Computed values

Ga2Mn6C (space group P4/mmm); DFT-r2SCAN; shear modulus: 66.7 GPa; Young's modulus: 164 GPa; Poisson ratio: 0.23; density: 6.69 g/cm³; hydrostatic bulk modulus: 98.6 GPa; universal anisotropy index: 0.44